evGW0@PBEsol run on beta-Ga2O3 in C2/m finished: computed band gap = 4.37 eV; vs measured: band gap = 4.9 eV (monoclinic)